DFT results

| Formula | Symmetry | System | Functional | Result |
|---|---|---|---|---|
| Fm-3m BaF2(110) on Fm-3m MgO(100) | - | - | r2SCAN+rVV10 | work of separation 0.564 J/m^2; minimum interfacial distance 2.29 Å; interface dipole Δ -1.75 eV |
| CrVP2O8 | P1 | - | r2SCAN+U | cell volume per atom 12 A^3/atom |
| NbSe | P-6m2 | - | DFT (LDA) | cell volume per atom 17 A^3/atom |
| AlPt2 | Pnma | (001) slab, top layer Pt, then Al | DFT (r2SCAN) | directionally averaged tensile surface stress 1.6 N/m |
| ZnCaGeO4 | Cmcm | - | DFT (r2SCAN) | elastic modulus c11 199 GPa; elastic modulus c12 48.1 GPa; elastic modulus c13 60.7 GPa; elastic modulus c22 234 GPa; elastic modulus c23 92.2 GPa; elastic modulus c33 265 GPa |
| AlCaGe | P63/mmc | - | DFT (r2SCAN) | unsigned quadrupole coupling constant (QCC) of Ge 8.30 MHz; highest ν_NQR(Ge) 1.38 MHz |
| ZnAlF5·2H2O | Imma | - | DFT (r2SCAN) | zz component of the H electric-field-gradient tensor in its principal axis system 3.71 ×10²¹ V/m²; hydrogen electric field gradient (EFG) asymmetry parameter 0.15; unsigned quadrupole coupling constant (QCC) of H 0.256 MHz; highest ν_NQR(H) 0.202 MHz |
| La2CaTe4 | P2/m | at 600 K | r2SCAN+rVV10 | phonon thermal conductivity 1.2 W/mK; phonon thermal conductivity of the isotopically pure crystal 1.2 W/mK; lattice thermal conductivity including grain-boundary scattering (100 nm grains) 0.92 W/mK; lattice thermal diffusivity 1.1 mm²/s; ρc_v 1.09 MJ/(m³ K); heat-capacity-weighted anharmonic phonon linewidth as a percentage of frequency 3.3 |
| PuSb4O12 | Im-3 | - | r2SCAN+U | number of 6d electrons per plutonium atom in filled states 1.2; occupied Pu 6d band centre relative to the VBM -2.57 eV; number of 5f electrons per plutonium atom in filled states 4.8; occupied Pu 5f band centre relative to the VBM -0.93 eV; number of 5s electrons per antimony atom in filled states 0.7; occupied Sb 5s band centre relative to the VBM -7.90 eV |
| YAlB2O6 | R-3 | - | DFT (r2SCAN) | r2SCAN electronic dielectric constant 3.16 |
| VCrCa2O6 | P21/c | - | r2SCAN+U | E above hull 41 meV atom⁻¹; ρ_calc 4.36 g/cc |
| Al2Ba | P6/mmm | - | DFT (r2SCAN) | density of electronic states at εF 0.60 per eV per atom |
| cubic SrSe(100)/monoclinic As2Se3(010) interface | - | - | r2SCAN+rVV10 with HSE06 band edges | VBO (SrSe relative to As2Se3) 0.399 eV; CBO (SrSe relative to As2Se3) 1.37 eV |
| SrAgIn5 | P4/mmm | - | DFT (r2SCAN) | Im ε_inter at ħω = 3 eV 7.3; Im ε_inter at ħω = 5 eV 3.5 |
| Sb2(SO4)3 | P21/c | interstitial O | r2SCAN with HSE06 band edges | zero-phonon energy for electron capture at a centre of charge -1 3.69 eV; structural relaxation energy after a defect of charge -1 captures an electron 1.90 eV; average phonon energy for electron capture in charge state -1 61 meV; lower limit on the Huang–Rhys factor for electron capture by a center of charge -1 31.3; classical NMP barrier (e⁻ capture, initial charge state -1) 0.42 eV; luminescence band maximum for radiative capture of an electron by the defect with charge -1 1.79 eV |
| Cd3Zn13Au2Se12Te6 | P1 | far pair | hybrid DFT (HSE06) | calculated largest energy gap near the Fermi level 1.333 eV; calculated HOMO-LUMO energy gap ΔEHL 0.000 eV |